Simulation summary

Task: estimate the r2SCAN result for Gd3CuGeS7 (P63) (at T = 300 K).
Answer: cutoff frequency for 50% of the phonon heat transport 36 cm-1 and cutoff frequency for 90% of the phonon heat transport 76 cm-1

Q: What does r²SCAN+U give for InCr(BO3)2 (R-3) (at T = 600 K)?
A: The cutoff frequency for 50% of the phonon heat transport is 85 cm-1 and the cutoff frequency for 90% of the phonon heat transport is 242 cm-1.

Q: What does r²SCAN+U give for CuCoGaO4 (copper cobalt gallium oxide) (Imma) (at T = 600 K)?
A: The cutoff frequency for 50% of the phonon heat transport is 72 cm-1 and the cutoff frequency for 90% of the phonon heat transport is 178 cm-1.

Task: estimate the r²SCAN+rVV10 result for Sr2ZnP2 (strontium zinc phosphide) (Ibam) (at T = 600 K).
Answer: cutoff frequency for 50% of the phonon heat transport 45 cm-1 and cutoff frequency for 90% of the phonon heat transport 124 cm-1

Task: estimate the r²SCAN+rVV10 result for Ba5P2O2 (Ima2) (at T = 300 K).
Answer: cutoff frequency for 50% of the phonon heat transport 32 cm-1 and cutoff frequency for 90% of the phonon heat transport 296 cm-1

Task: estimate the r²SCAN+U result for Mg5CoO6 (C2/m) (at 300 K).
Answer: cutoff frequency for 50% of the phonon heat transport 107 cm-1 and cutoff frequency for 90% of the phonon heat transport 353 cm-1

Task: estimate the r2SCAN result for Rb3V5O14 (rubidium vanadium oxide) (P31m) (at T = 300 K).
Answer: cutoff frequency for 90% of the phonon heat transport 513 cm-1

Q: What does r²SCAN+rVV10 give for CrSbS3 (Pnma) (at T = 600 K)?
A: The cutoff frequency for 50% of the phonon heat transport is 75 cm-1 and the cutoff frequency for 90% of the phonon heat transport is 177 cm-1.

Q: What does r2SCAN give for cubic Tb2O3 (at T = 300 K)?
A: The cutoff frequency for 50% of the phonon heat transport is 47 cm-1 and the cutoff frequency for 90% of the phonon heat transport is 112 cm-1.

Q: What does r²SCAN+U give for Mg6ZnCoO8 (magnesium zinc cobalt oxide) (P4/mmm) (at T = 600 K)?
A: The cutoff frequency for 50% of the phonon heat transport is 72 cm-1 and the cutoff frequency for 90% of the phonon heat transport is 347 cm-1.

Task: estimate the r²SCAN+U result for BiCrO3 (bismuth chromium oxide) (C2/c) (at T = 600 K).
Answer: cutoff frequency for 50% of the phonon heat transport 47 cm-1 and cutoff frequency for 90% of the phonon heat transport 273 cm-1

Q: What does r²SCAN+rVV10 give for ordered Mg0.25Hg0.25Cd0.5Se (I-42m) (at T = 300 K)?
A: The cutoff frequency for 50% of the phonon heat transport is 20 cm-1 and the cutoff frequency for 90% of the phonon heat transport is 79 cm-1.

Q: What does r²SCAN+rVV10 give for chalcopyrite CdGeAs2 (I-42d) (at T = 600 K)?
A: The cutoff frequency for 50% of the phonon heat transport is 28 cm-1 and the cutoff frequency for 90% of the phonon heat transport is 99 cm-1.

Task: estimate the r2SCAN result for ErBi2O4Cl (P4/mmm) (at T = 300 K).
Answer: cutoff frequency for 50% of the phonon heat transport 61 cm-1 and cutoff frequency for 90% of the phonon heat transport 313 cm-1

Q: What does r²SCAN+U give for calcite-type MnCO3 (at T = 300 K)?
A: The cutoff frequency for 50% of the phonon heat transport is 94 cm-1 and the cutoff frequency for 90% of the phonon heat transport is 209 cm-1.

Task: estimate the r²SCAN+rVV10 result for MgIn2SnAs4 (magnesium indium tin arsenide) (I-42m) (at T = 300 K).
Answer: cutoff frequency for 50% of the phonon heat transport 32 cm-1 and cutoff frequency for 90% of the phonon heat transport 76 cm-1

Task: estimate the r2SCAN result for Rh(SO4)F (P-1) (at T = 300 K).
Answer: cutoff frequency for 50% of the phonon heat transport 60 cm-1 and cutoff frequency for 90% of the phonon heat transport 186 cm-1

Task: estimate the r²SCAN+rVV10 result for K2SmP2S7 (C2) (at T = 300 K).
Answer: cutoff frequency for 50% of the phonon heat transport 24 cm-1 and cutoff frequency for 90% of the phonon heat transport 79 cm-1

Task: estimate the r2SCAN result for Sc2Se3 (scandium selenide) (C2/m) (at T = 300 K).
Answer: cutoff frequency for 50% of the phonon heat transport 53 cm-1 and cutoff frequency for 90% of the phonon heat transport 134 cm-1

Q: What does r2SCAN give for Ca2RhZrO6 (calcium rhodium zirconium oxide) (P21/c) (at T = 300 K)?
A: The cutoff frequency for 50% of the phonon heat transport is 74 cm-1 and the cutoff frequency for 90% of the phonon heat transport is 191 cm-1.

Task: estimate the r2SCAN result for colusite Cu13Ge3WS16 (at T = 300 K).
Answer: cutoff frequency for 50% of the phonon heat transport 36 cm-1 and cutoff frequency for 90% of the phonon heat transport 54 cm-1

Q: What does r2SCAN give for Na2SrV4O12 (P4/nbm) (at 300 K)?
A: The cutoff frequency for 50% of the phonon heat transport is 54 cm-1 and the cutoff frequency for 90% of the phonon heat transport is 243 cm-1.

Task: estimate the r2SCAN result for Na2Cu2Si4O11 (P-1) (at T = 600 K).
Answer: cutoff frequency for 50% of the phonon heat transport 74 cm-1 and cutoff frequency for 90% of the phonon heat transport 458 cm-1

Task: estimate the r2SCAN result for CaSnWO6 (calcium tin tungsten oxide) (P-31c) (at T = 600 K).
Answer: cutoff frequency for 50% of the phonon heat transport 55 cm-1 and cutoff frequency for 90% of the phonon heat transport 193 cm-1